According to HSE06, Mn4SiO4(TeO3)Br2 [P21/m] has a magnitude of the largest Mn magnetic moment within atomic spheres of 4.25 μ_B.
At the HSE06 level, IrO₄Rb₃ [I4/mmm] shows a magnitude of the largest Ir magnetic moment within atomic spheres of 0.69 μ_B and a magnitude of the largest O magnetic moment within atomic spheres of 0.22 μ_B.
At the HSE06 level, BiCl₆MnNa [P3̄1c] shows a magnitude of the largest Mn magnetic moment within atomic spheres of 4.50 μ_B.
At the HSE06 level, La2NiFeO6 [C2/m] shows a magnitude of the largest Fe magnetic moment within atomic spheres of 3.77 μ_B and a magnitude of the largest Ni magnetic moment within atomic spheres of 1.48 μ_B.
According to HSE06, Ba₂FO₃V [Pmmn] has a magnitude of the largest V magnetic moment within atomic spheres of 1.43 μ_B.
According to HSE06, Br₆In₂Ta [P1̄] has a magnitude of the largest Ta magnetic moment within atomic spheres of 0.59 μ_B.
According to HSE06, Li₂O₆OsRh [R3] has a magnitude of the largest Os magnetic moment within atomic spheres of 0.58 μ_B.
At the HSE06 level, Co8O2(TeO6)(AsO4)2 [P21/c] shows a magnitude of the largest Co magnetic moment within atomic spheres of 2.62 μ_B.
According to HSE06, BaCo₂F₈Mg [P1̄] has a magnitude of the largest Co magnetic moment within atomic spheres of 2.59 μ_B.
At the HSE06 level, GaO₃V [Pnma] shows a magnitude of the largest V magnetic moment within atomic spheres of 1.52 μ_B.
At the HSE06 level, BaNiO₆Ru [C2] shows a magnitude of the largest Ni magnetic moment within atomic spheres of 0.89 μ_B and a magnitude of the largest Ru magnetic moment within atomic spheres of 0.52 μ_B.
At the HSE06 level, S₃ScTi [C2/m] shows a magnitude of the largest Ti magnetic moment within atomic spheres of 0.75 μ_B.
According to HSE06, Br₂Pr [R3m] (remark: 4f moments left out) has a magnitude of the largest Pr magnetic moment within atomic spheres of 0.33 μ_B.
At the HSE06 level, K3NpO4(O2)2 [P21/c] shows a magnitude of the largest O magnetic moment within atomic spheres of 0.34 μ_B.
According to HSE06, Hg₃IrK₂O₆ [C2/m] has a magnitude of the largest Ir magnetic moment within atomic spheres of 0.51 μ_B and a magnitude of the largest O magnetic moment within atomic spheres of 0.17 μ_B.
According to HSE06, AgF₃Ni [R3̄c] has a magnitude of the largest Ni magnetic moment within atomic spheres of 1.75 μ_B.
According to HSE06, AgGe₂S₁₄Y₆ [P1] has a magnitude of the largest Ag magnetic moment within atomic spheres of 0.23 μ_B and a magnitude of the largest S magnetic moment within atomic spheres of 0.14 μ_B.
According to HSE06, F₁₂Mn₄Sr [Im3̄m] has a magnitude of the largest Mn magnetic moment within atomic spheres of 3.89 μ_B.
At the HSE06 level, C₁₈H₂₈CuF₂N₄O₆ [P1̄] shows a magnitude of the largest Cu magnetic moment within atomic spheres of 0.71 μ_B.
At the HSE06 level, osmium heptafluoride (OsF₇) [P1̄] shows a magnitude of the largest Os magnetic moment within atomic spheres of 0.45 μ_B.
According to HSE06, Ni4PtSe8 [C2/m] has a magnitude of the largest Ni magnetic moment within atomic spheres of 1.05 μ_B and a magnitude of the largest Se magnetic moment within atomic spheres of 0.12 μ_B.
According to HSE06, MnO₈P₂Sn [P2₁/m] has a magnitude of the largest Mn magnetic moment within atomic spheres of 4.18 μ_B.
At the HSE06 level, Cl₈CsNiPb₂ [P1̄] shows a magnitude of the largest Ni magnetic moment within atomic spheres of 1.22 μ_B and a magnitude of the largest Cl magnetic moment within atomic spheres of 0.10 μ_B.
At the HSE06 level, BaCa₂F₇ [C2/m] shows a magnitude of the largest F magnetic moment within atomic spheres of 0.59 μ_B.